| formula | space group | functional | result |
|---|---|---|---|
| Y2PtAu3Al4 | P-4m2 | r²SCAN | unit cell volume (10 atoms) 191.6 Å³; volume per atom 19.16 Å³ |
| B2 ScRh | Pm-3m | PBE | cell volume (2 atoms) 33.66 Å³ |
| Ta<sub>3</sub>WS<sub>6</sub> | R3 | PBEsol | volume of the unit cell (hexagonal axes) 512.4 Å³; number of formula units Z 3 |
| Zr4Ru | R-3m | r²SCAN | cell volume (hexagonal axes, Z = 3) 308.3 Å³ |
| Gd4N2Se2S | C2/m | r²SCAN+rVV10 | volume of the unit cell 406.6 Å³; number of formula units Z 2 |
| Zr<sub>4</sub>Sc<sub>2</sub>GaTe<sub>2</sub> | Amm2 | PBEsol | cell volume 378.9 Å³; number of atoms in the cell 18; volume per atom 21.05 Å³ |
| BaCa2O3 | Immm | r²SCAN+rVV10 | unit cell volume (Z = 2) 193.8 Å³ |
| ThRuSi<sub>3</sub> | I4mm | PET-OMat-S (machine-learned potential) | unit cell volume 178.0 Å³; number of formula units Z 2 |
| Ta<sub>2</sub>Nb<sub>2</sub>AsP<sub>3</sub> | Cm | PET-OMat-S (machine-learned potential) | cell volume 263.2 Å³; number of formula units Z 2 |
| LuLaPCl | R3m | SevenNet-0 (machine-learned potential) | volume of the conventional unit cell (hexagonal axes, Z = 3) 291.3 Å³ |
| Hf<sub>2</sub>IrGe | Pmc2<sub>1</sub> | r²SCAN | unit cell volume (8 atoms) 147.8 Å³ |
| Lu<sub>2</sub>Ge<sub>2</sub>O<sub>7</sub> | C2/m | r²SCAN | cell volume (22 atoms) 298.5 Å³ |